Simulation summary

formula	symmetry	system	functional	electronic permittivity, as AMSET was given it
sulvanite-type Cu3VTe4	P-43m	temperature: 600, bands: hse06, carriers: holes, doping: 19	perturbation theory (r²SCAN)	10.1
triclinic Cu3AgP8	No. 1	temperature: 600, bands: hse06, carriers: holes, doping: 19	perturbation theory (r²SCAN)	14.0
tetragonal ordered Mg0.4Cd0.2Zn0.4S	No. 119	-	perturbation theory (r²SCAN)	4.7
rhombohedral Pb3GeTe3S	No. 160	temperature: 300, bands: hse06, carriers: holes, doping: 19	perturbation theory (r²SCAN)	17.3
tetragonal Ag2MgSiTe4	No. 121	temperature: 600, bands: hse06, carriers: holes, doping: 19	perturbation theory (r²SCAN)	8.0
monoclinic NaZn(SO4)F	No. 15	-	perturbation theory (r²SCAN)	2.5
monoclinic GaAl2Sb3	No. 9	-	perturbation theory (r²SCAN)	11.5
rhombohedral YBiTe3	No. 166	temperature: 600, bands: hse06, carriers: holes, doping: 19	perturbation theory (r²SCAN)	13.9
chalcopyrite BeSnAs2	I-42d	-	perturbation theory (r²SCAN)	11.4
tetragonal Zn2BiSb3	No. 76	temperature: 900, bands: hse06, carriers: electrons, doping: 19	perturbation theory (r²SCAN)	14.2